Simulation summary

Q: What does r2SCAN+rVV10 give for non-crystalline (SiO2)0.82(Al2O3)0.124(ZnO)0.056 (remark: a learned potential made the glass)?
A: The mass density is 2.438 g cm⁻³, the Young modulus is 74.6 GPa, the average number of nearest neighbors per cation is 4.02, the avg. bond length is 1.672 Å and the formation energy is -2.93 eV per atom.